DFT results

compound, space group, method, remark, net magnetic moment [μB per formula unit]
IrCo4, I4/mmm, hybrid DFT (HSE06), another spin order may be lower, 8.55
SrFeCO2, P4/mmm, r2SCAN+rVV10, another spin order may be lower, 1.86
CsLaV2O7, P63/mmc, DFT (r2SCAN), -, 0.00
Ni5PdIn2, I4/mmm, optB88-vdW, another spin order may be lower, 1.28
FePt5, C2/m, MS-PBEl, -, 4.57
germanium(IV) sulfide, I4_1, hybrid DFT (HSE06), -, 0.00
Ba2CoCuO6, P-3m1, DFT (PBEsol), doubtful, 0.00
ThMnSi, Pnma, DFT (r2SCAN), -, 0.00